Simulation summary

ZrMoTiTe6 (zirconium molybdenum titanium telluride) in R3 | PBEsol+SOC (remark: another spin order may be lower) | total magnetization 1.18 μB per formula unit
Ag1 Cu1 Rb1 S4 V1 in Ama2 | r2SCAN meta-GGA | magnetic moment per formula unit 0.00 μB
Ni7Al intermetallic in I4/mmm | HSE06 hybrid DFT | magnetic moment 4.95 μB/formula unit
Ta2FeZn3 in R-3m | DFT-LDA (remark: not the ground state) | total spin moment 0.00 μB per formula unit
Ni9O10 in P-1 | r2SCAN meta-GGA | magnetic moment 0.00 μB per formula unit
Lu5In3 intermetallic in P63/mcm | r2SCAN meta-GGA | net magnetic moment 0.00 μB per formula unit
KFeSn3O8 in Cm | r2SCAN meta-GGA | total magnetization 0.00 μB per formula unit
Rb3GeTe3 in C2/c | r2SCAN+rVV10 | total magnetic moment 0.00 μB/formula unit
Li3VO4 (lithium vanadium oxide) in I-42m | r2SCAN+D3 | net moment per formula unit 0.00 μB
Zr2Co intermetallic in I4/mmm | r2SCAN meta-GGA (remark: another spin order may be lower) | magnetic moment per formula unit 1.47 μB
Cr8Hf7MoF48 in I4/mmm | PBE0 (remark: the magnetic order is undecided) | total magnetic moment 14.00 μB per formula unit
In3 Li3 Pd1 Pt3 Sn1 Ti4 in Cm | r2SCAN+rVV10 | magnetic moment 0.00 μB per formula unit